1. Na5NpTe4 (space group Immm): r²SCAN+rVV10 magnetic moment per formula unit 0.00 μB
2. BaSrRu2Te2O12 (space group C2): r²SCAN+rVV10 (remark: another spin order may be lower) magnetic moment per formula unit 4.00 μB
3. NaNiCoVO6 (space group C2): r²SCAN+U magnetic moment per formula unit 3.0 μB
4. Cr2AlNbSe6 (space group R3): HSE06 (remark: another spin order may be lower) magnetic moment per formula unit 3.99 μB
5. LaPrMg4 (space group F-43m): r2SCAN (remark: 4f moments left out) magnetic moment per formula unit 0.00 μB
6. Rh3Al4 (space group Cmmm): r2SCAN magnetic moment per formula unit 0.00 μB
7. ZrV4O12 (space group R-3): r²SCAN+U magnetic moment per formula unit 0.00 μB
8. AgIn26As26I (space group R3m): HSEsol magnetic moment per formula unit 0.00 μB
9. NiVAs2 (space group Pmn21): PBEsol (remark: another spin order may be lower) magnetic moment per formula unit 0.80 μB
10. Cu2S3 (space group P-3m1): r2SCAN magnetic moment per formula unit 0.00 μB
11. TiCu2 (space group Cmcm): r2SCAN magnetic moment per formula unit 0.00 μB
12. Dy2Zr2N3 (space group C2/m): r2SCAN (remark: 4f moments left out) magnetic moment per formula unit 0.00 μB
13. MgTi2Co2 (space group P4/mbm): PBE magnetic moment per formula unit 0.00 μB
14. Na4Cu2Co2O5 (space group P42/mnm): r²SCAN+U magnetic moment per formula unit 0.00 μB
15. PrCu2Ge2 (space group I4/mmm): HSEsol (remark: other calculations of this phase find no net moment) magnetic moment per formula unit 2.05 μB
16. Ba3Lu2Bi2O11 (space group R-3m): r²SCANh magnetic moment per formula unit 0.00 μB
17. CaLaFe4Ge4 (space group P4/mmm): HSE06 (remark: another spin order may be lower) magnetic moment per formula unit 12.00 μB
18. MgNpS3 (space group P21/m): r2SCAN magnetic moment per formula unit 0.00 μB
19. TaNbS4 (space group P-6m2): r²SCAN+rVV10 magnetic moment per formula unit 1.53 μB
20. Fe2PtPdNi2 (space group P4/mmm): PBEsol (remark: another spin order may be lower) magnetic moment per formula unit 7.41 μB
21. Zn4Ta2O9 (space group C2/c): r2SCAN magnetic moment per formula unit 0.00 μB
22. ZnMnIrO6 (space group P-31c): r²SCAN+U magnetic moment per formula unit 0.00 μB
23. GeMnO3 (space group R-3): HSE06 (remark: other calculations of this phase find no net moment) magnetic moment per formula unit 3.0 μB
24. Ni3Ag (space group Pm-3m): WC (remark: another spin order may be lower) magnetic moment per formula unit 1.51 μB
25. MnNb2N3 (space group C2/m): r2SCAN magnetic moment per formula unit 0.00 μB
26. LiSrGaAs2 (space group I-4m2): r2SCAN magnetic moment per formula unit 0.00 μB
27. CaNi2As2 (space group I4/mmm): PBEsol magnetic moment per formula unit 0.00 μB
28. Ti2Cu3 (space group I4/mmm): r2SCAN (remark: the magnetic order is undecided) magnetic moment per formula unit 0.00 μB
29. Cu3AsS4 (space group P-43m): r2SCAN magnetic moment per formula unit 0.00 μB
30. LuAsTe (space group Pnma): r2SCAN magnetic moment per formula unit 0.00 μB
31. NiHgF3 (space group Pm-3m): HSE06 (remark: another spin order may be lower) magnetic moment per formula unit 2.69 μB
32. RaCu2ThSe4 (space group C2/m): r²SCAN+rVV10 magnetic moment per formula unit 0.00 μB